Simulation summary

We ran HSE06, as a correction to r²SCAN+rVV10 on the (100) face of Bi2NaO8Ti2Tl (space group P21, No. 4) (against: CdTe) and found that its surface ionisation energy by HSE06 is 4.71 eV and its surface electron affinity by HSE06 is 1.50 eV.

When the (001) face of Au2Se4SnSr (space group I222, No. 23) is calculated with HSE06, as a correction to r²SCAN+rVV10 (remark: the crystal distorts in a learned potential), the surface ionisation energy by HSE06 is 5.81 eV and the surface electron affinity by HSE06 is 4.55 eV.

When the (100) face of GeTe4Zn2 (space group I-4, No. 82) is calculated with HSE06, as a correction to r²SCAN+rVV10, the surface ionisation energy by HSE06 is 4.93 eV and the surface electron affinity by HSE06 at the most stable face is 4.06 eV.

We ran HSE06, as a correction to r²SCAN+rVV10 on the (010) face of Br3RbSn (space group Pnma, No. 62) (against: TiO2) and found that its surface ionisation energy by HSE06 is 4.55 eV and its surface electron affinity by HSE06 is 3.00 eV.

We ran HSE06, as a correction to r²SCAN+rVV10 on the (111) surface of BaGdCl5 (space group C2/c) (remark: about 1.2 eV less on a face of like energy) and found that its surface ionisation energy by HSE06 is 8.16 eV and its surface electron affinity by HSE06 at the most stable face is 2.93 eV.

We ran HSE06, as a correction to r²SCAN+rVV10 on the (110) face of BeCd3Te4 (space group I-42m, No. 121) and found that its surface ionisation energy by HSE06 is 5.68 eV and its surface electron affinity by HSE06 at the most stable face is 3.47 eV.

When the (10-10) face of As3CdGa3Te (space group P63mc, No. 186) (against: TiO2) is calculated with HSE06, as a correction to r²SCAN, the surface ionisation energy by HSE06 is 5.15 eV and the surface electron affinity by HSE06 is 4.17 eV.

When the (001) face of ordered Mg0.2Hg0.8Te (space group I-4m2, No. 119) is calculated with HSE06, as a correction to r²SCAN+rVV10, the surface ionisation energy by HSE06 is 5.07 eV and the surface electron affinity by HSE06 at the most stable face is 4.48 eV.